1. AuCr2SbO4 in P3: r2SCAN+U+rVV10 cell volume V (Z = 9) 988.6 Å³
2. cubic GdPd2Pb in Fm-3m, #225: r2SCAN cell volume V 325.8 Å³, number of formula units Z 4
3. orthorhombic FeC2N4H2 in Pnnm, #58: r2SCAN+rVV10 cell volume V (18 atoms) 186.7 Å³, volume per atom 10.37 Å³
4. tetragonal Ga4AlSbAs4 in I-4m2, #119: SevenNet-l3i5 (machine-learned potential) cell volume V (20 atoms) 497.7 Å³
5. Pb2MgSn2S5 in R-3m: PET-OMat-S (machine-learned potential) cell volume V (hexagonal axes) 731.0 Å³, number of formula units Z 3
6. tetragonal Ba2NbSnO6 in P4/mmm, #123: PET-MAD-S 1.6 (machine-learned potential) cell volume V (Z = 1) 140.2 Å³
7. trigonal Ga4TeSe2S in P3m1, #156: MACE-MPA-0+D3(BJ) (machine-learned potential) cell volume V 201.2 Å³, number of formula units Z 1
8. PaCo3 in Pm-3m: r2SCAN cell volume V (Z = 1) 54.20 Å³
9. tetragonal copper antimony ditelluride in P-4m2, #115: SevenNet-0 (machine-learned potential) cell volume V 132.3 Å³, number of formula units Z 1
10. hexagonal zinc germanium dinitride in P-6m2, #187: PBE+D3(BJ) cell volume V 51.79 Å³, number of formula units Z 1
11. YRh2B2C in I4/mmm: r2SCAN cell volume V 146.9 Å³, number of formula units Z 2, volume per atom 12.24 Å³
12. rhombohedral V3InO6 in R3, #146: PBEsol cell volume V (hexagonal axes) 315.3 Å³, number of formula units Z 3
13. monoclinic ScSbSeTe2 in C2/m, #12: BEEF-vdW cell volume V 645.7 Å³, number of atoms in the cell 20
14. orthorhombic Sc2MnCuSi4 in Amm2, #38: BEEF-vdW cell volume V (Z = 2) 232.9 Å³
15. tetragonal Ca2HfTiO6 in I4/m, #87: PET-MAD-S 1.6+D3(BJ) (machine-learned potential) cell volume V (20 atoms) 238.4 Å³
16. orthorhombic ScNi5Ge2 in Immm, #71: r2SCAN cell volume V (16 atoms) 209.8 Å³
17. AgBiSbI in R3m: r2SCAN+D4 cell volume V (hexagonal axes) 377.4 Å³, number of atoms in the cell 12
18. IrBrCl6 in C2/c: r2SCAN+rVV10 cell volume V 816.3 Å³, number of atoms in the cell 32
19. rhombohedral PbZr4S8 in R-3m, #166: r2SCAN cell volume V (hexagonal axes, Z = 3) 979.7 Å³, volume per atom 25.12 Å³
20. B2 LiMg: r2SCAN cell volume V (2 atoms) 40.38 Å³
21. orthorhombic Ti2NiIr in Fmmm, #69: r2SCAN cell volume V 457.9 Å³, number of formula units Z 8, volume per atom 14.31 Å³
22. Nb7Ni in R-3m: r2SCAN cell volume V (hexagonal axes, 48 atoms) 821.5 Å³, volume per atom 17.11 Å³
23. orthorhombic TiTaSi4 in F222, #22: PBEsol cell volume V 337.4 Å³, number of formula units Z 4
24. Sc2SbTe in R-3m: PBEsol cell volume V (hexagonal axes) 294.0 Å³, number of atoms in the cell 12